Computed values

Crystal  Symmetry  Method  Remark  Total spin moment [μB per formula unit]
Hf2BN  Cmcm  r2SCAN  -  0.00
LaCCl  C2/m  r²SCAN+rVV10  -  0.00
V16Ta5Sc3  P-43m  r2SCAN  -  8.84
4H-carborundum  -  r²SCANh  -  0.00
Ir2RhLuB2  Cmmm  r²SCAN+rVV10  -  0.00
lithium tetrafluoroaurate  C2/m  HSE06  -  0.00
lithium aluminium chloride  P21/c  r2SCAN  -  0.00
VCa2O4  I4/mmm  r²SCAN+rVV10  other calculations of this phase find no net moment  0.98